Calculated properties

r²SCAN predicts that Pd3PtS4 in P42/m has a Pd–S nearest-neighbor distance of 2.33 Å and a Pt–S nearest-neighbor distance of 2.34 Å.

r²SCAN predicts that rhombohedral Au12Zn6In in R-3 has an Au–Zn nearest-neighbor distance of 2.66 Å and an Au–In nearest-neighbor distance of 2.96 Å.

r²SCAN gives tetragonal Ag2RhF6 in P42/mnm a Rh–F nearest-neighbor distance of 1.94 Å and an Ag–F nearest-neighbor distance of 2.30 Å.

r²SCAN predicts that orthorhombic Pt6Cu5Sn in Cmmm has a Pt–Cu nearest-neighbor distance of 2.62 Å and a Pt–Sn nearest-neighbor distance of 2.71 Å.

r²SCAN predicts that rhombohedral Li2CaPuO6 in R-3 has a Pu–O nearest-neighbor distance of 1.96 Å, a Li–O nearest-neighbor distance of 2.00 Å and a Ca–O nearest-neighbor distance of 2.35 Å.

r²SCAN+rVV10 predicts that rhombohedral Lu2GeBr2 in R-3m has a Lu–Ge nearest-neighbor distance of 2.78 Å and a Lu–Br nearest-neighbor distance of 2.90 Å.

r²SCAN+U+rVV10 predicts that rhombohedral Ca3NiCl8 in R-3m has a Ni–Cl nearest-neighbor distance of 2.47 Å and a Ca–Cl nearest-neighbor distance of 2.68 Å.

r²SCAN gives orthorhombic CsSrCdF6 in Imma a Cd–F nearest-neighbor distance of 2.07 Å, a Sr–F nearest-neighbor distance of 2.37 Å and a Cs–F nearest-neighbor distance of 2.94 Å.

r²SCAN+rVV10 predicts that monoclinic Sr3CeTh2As6 in C2/m has a Ce–As nearest-neighbor distance of 2.95 Å, a Th–As nearest-neighbor distance of 2.98 Å and a Sr–As nearest-neighbor distance of 3.17 Å.

r²SCAN predicts that monoclinic Ca2H3B5O11 in C2 has a H–O nearest-neighbor distance of 0.97 Å, a B–O nearest-neighbor distance of 1.36 Å and a Ca–O nearest-neighbor distance of 2.45 Å.

r²SCAN+rVV10 gives BaSb2F12 in P-1 a Sb–F nearest-neighbor distance of 1.85 Å and a Ba–F nearest-neighbor distance of 2.76 Å.

r²SCAN+rVV10 gives orthorhombic BiCl2F in Immm a Bi–F nearest-neighbor distance of 2.25 Å and a Bi–Cl nearest-neighbor distance of 2.74 Å.

r²SCAN gives cubic ScCu2Zn in Fm-3m a Cu–Zn nearest-neighbor distance of 2.65 Å and a Sc–Cu nearest-neighbor distance of 2.65 Å.

r²SCAN predicts that hexagonal Ba2Pt7Zn12 in P-6 has a Pt–Zn nearest-neighbor distance of 2.47 Å, a Ba–Zn nearest-neighbor distance of 3.24 Å and a Ba–Pt nearest-neighbor distance of 3.33 Å.

r²SCAN predicts that tetragonal Zr2FeRh in P4/mmm has a Zr–Fe nearest-neighbor distance of 2.81 Å and a Zr–Rh nearest-neighbor distance of 2.81 Å.

r²SCAN predicts that hexagonal Fe(IO3)3 in P63 has an I–O nearest-neighbor distance of 1.79 Å and a Fe–O nearest-neighbor distance of 2.00 Å.

r²SCAN+U gives rhombohedral Ra2CoB6O12 in R-3 a B–O nearest-neighbor distance of 1.32 Å, a Co–O nearest-neighbor distance of 2.15 Å and a Ra–O nearest-neighbor distance of 2.82 Å.

r²SCAN predicts that tetragonal Co14IrPt in P4/mmm has a dNN(Co–Co) of 2.47 Å, a Co–Ir nearest-neighbor distance of 2.54 Å and a Co–Pt nearest-neighbor distance of 2.54 Å.

r²SCAN predicts that monoclinic MgAu3In in Cm has a Mg–Au nearest-neighbor distance of 2.77 Å and an Au–In nearest-neighbor distance of 2.84 Å.

r²SCAN predicts that ZrRh in Cmcm has a Zr–Rh nearest-neighbor distance of 2.68 Å.

r²SCAN predicts that tetragonal RbAu4In2 in I4/mcm has a dNN(Au–Au) of 2.76 Å, an Au–In nearest-neighbor distance of 2.80 Å and a Rb–Au nearest-neighbor distance of 3.46 Å.

r²SCAN gives Ba(BF4)2 in C2/m a B–F nearest-neighbor distance of 1.39 Å and a Ba–F nearest-neighbor distance of 2.69 Å.

r²SCAN+rVV10 predicts that rhombohedral CsPuBr6 in R-3m has a Pu–Br nearest-neighbor distance of 2.68 Å and a Cs–Br nearest-neighbor distance of 3.79 Å.

r²SCAN+U+rVV10 gives rhombohedral Tl2CaMnCl6 in R-3 a Mn–Cl nearest-neighbor distance of 2.52 Å, a Ca–Cl nearest-neighbor distance of 2.69 Å and a Tl–Cl nearest-neighbor distance of 3.19 Å.